* ordered Hf0.25Ti0.75O2 (space group Immm, no. 71): r²SCAN unit cell volume (24 atoms) 262.5 Å³
* CuSn3O4 (space group I4mm, no. 107): rVV10 (remark: not the ground state) unit cell volume 289.1 Å³, number of formula units Z 2
* Al4N2PAs (space group I-42m): GGA-PBEsol volume of the unit cell (Z = 2) 242.4 Å³, volume per atom 15.15 Å³
* orthorhombic AgCNS (space group Pnnm, no. 58): PET-OMat-S (machine-learned potential) unit cell volume (16 atoms) 348.8 Å³, volume per atom 21.80 Å³
* Zr5O2 (space group C2/c, no. 15): r²SCAN unit cell volume 478.8 Å³, number of atoms in the cell 28, volume per atom 17.10 Å³
* KYP2S6 (space group P21, no. 4): r²SCAN volume of the conventional unit cell 481.8 Å³, number of atoms in the cell 20
* NbW2MoSe8 (space group Pmm2, no. 25): PBE+D3(BJ) unit cell volume (12 atoms) 240.2 Å³, volume per atom 20.01 Å³
* LaY2C3O9F3 (space group Amm2): r2SCAN-L cell volume V (36 atoms) 409.0 Å³
* H2AlCl5 (space group P1, no. 1): MACE-MPA-0+D3(BJ) (machine-learned potential) (remark: doubtful: it relaxed to a cell whose proportions differ from the given one's by over 8%) volume of the unit cell (8 atoms) 196.3 Å³
* ZnGe2O5 (space group C2/c): MACE-MPA-0 (machine-learned potential) conventional cell volume 376.7 Å³, number of formula units Z 4
* SbP3 (space group P1): optB88-vdW unit cell volume 92.34 Å³, number of atoms in the cell 4, volume per atom 23.09 Å³
* Ba2PdAuP2 (space group P-6m2, no. 187): r2SCAN+rVV10 unit cell volume (6 atoms) 148.3 Å³
* TiIrCu (space group Cmcm, no. 63): r²SCAN volume of the conventional unit cell (Z = 4) 173.5 Å³, volume per atom 14.46 Å³
* MgCd2ZnTe4 (space group Cm, no. 8): GGA-PBEsol unit-cell volume 517.4 Å³, number of formula units Z 2, volume per atom 32.34 Å³
* GeWO4 (space group Pmmn, no. 59): r2SCAN+D4 volume of the conventional unit cell (Z = 2) 197.5 Å³
* Rb2VCl6 (space group I4/mmm, no. 139): GGA-PBE unit cell volume 530.6 Å³, number of atoms in the cell 18
* SnGe2SSe5 (space group Cm): HSE06+D3 volume of the unit cell 430.6 Å³, number of atoms in the cell 18
* LuSiO (space group R-3m, no. 166): GGA-PBEsol volume of the conventional unit cell (hexagonal axes) 287.6 Å³, number of formula units Z 6, volume per atom 15.98 Å³
* WS2 (space group P63/mmc): LDA unit-cell volume 102.6 Å³, number of formula units Z 2
* In4NAs3 (space group R3m, no. 160): GGA-PBEsol unit-cell volume (hexagonal axes, Z = 3) 608.1 Å³
* vacancy-ordered double perovskite cesium hexachlorohafnate: GGA-PBEsol unit-cell volume (Z = 4) 1093 Å³
* NbTiN2 (space group P4/mmm, no. 123): MACE-MPA-0 (machine-learned potential) unit cell volume 41.12 Å³, number of atoms in the cell 4, volume per atom 10.28 Å³
* LaTeF (space group P63/mmc, no. 194): r2SCAN+rVV10 unit-cell volume (Z = 2) 143.9 Å³, volume per atom 23.99 Å³
* MgO (space group Fm-3m): CHGNet 0.3.0 (machine-learned potential) volume of the conventional unit cell (8 atoms) 77.13 Å³
* CsCdTlCl6 (space group P312, no. 149): MACE-MPA-0 (machine-learned potential) unit-cell volume (Z = 1) 336.4 Å³, volume per atom 37.38 Å³
* In2Ge (space group Fm-3m): WC volume of the unit cell (12 atoms) 309.4 Å³
* InGaAlP3 (space group Cc, no. 9): GFN1-xTB (tight binding) volume of the conventional unit cell 553.5 Å³, number of formula units Z 4, volume per atom 23.06 Å³
* Zn2SSe (space group P3m1, no. 156): GGA-PBEsol unit cell volume 82.83 Å³, number of formula units Z 1
* NaLi3S2 (space group P21/m, no. 11): r2SCAN+rVV10 unit cell volume 186.8 Å³, number of formula units Z 2, volume per atom 15.57 Å³
* MnAs (space group Pnma): PET-OMat-S (machine-learned potential) unit cell volume (Z = 4) 113.2 Å³, volume per atom 14.15 Å³
* vanadium metal (space group Im-3m, no. 229): GGA-PBEsol unit cell volume 25.91 Å³, number of atoms in the cell 2, volume per atom 12.96 Å³
* Ti3Fe4In (space group P4/mmm, no. 123): GGA-PBEsol volume of the conventional unit cell (8 atoms) 103.1 Å³